Simulation summary

Formula & Symmetry & Functional & Remark & Result \\
\hline
Cu3Ti2Ta2O12 & C2/m & r2SCAN+U & - & total spin moment per formula unit 0.00 μB \\
V₃Ni₃Sb₂Te & P3m1, No. 156 & r2SCAN & - & total spin moment per formula unit 7.00 μB \\
FeNiGe & P6̄2m, No. 189 & r2SCAN+rVV10 & other calculations of this phase find no net moment & magnetic moment 2.53 μB per formula unit \\
UAu₂Al & Pnma, No. 62 & r2SCAN & - & magnetic moment 0.00 μB/formula unit \\
RbMnTiS₃ & P1̄, No. 2 & r2SCAN & - & net magnetic moment 0.00 μB per formula unit \\
MgGd₆Si₂S₁₄ & P3, No. 143 & PBE+U & other calculations of this phase find no net moment & magnetic moment 42.00 μB per formula unit \\
Cr3O8 & Pnnm & r2SCAN+U & - & net magnetic moment 2.00 μB/formula unit \\
LaFeO₃ & R3m, No. 160 & PBE+U & - & total magnetic moment per formula unit 0.00 Bohr magnetons \\